Calculated properties

| formula | symmetry | functional | highest lattice vibrational frequency [cm-1] | ωLO,max at Γ [cm-1] | mean vibrational frequency [cm-1] | θD (from mean phonon frequency) [K] | maximum phonon gap width Δω_max [cm-1] | ZPE [meV per atom] |
|---|---|---|---|---|---|---|---|---|
| BaMnAsF | P4/nmm | DFT-r2SCAN | 348 | 343 | 160 | 308 | 0 | 29.8 |
| CuScF5 | C2/c | DFT-r2SCAN | 707 | 707 | 283 | 543 | 0 | 52.7 |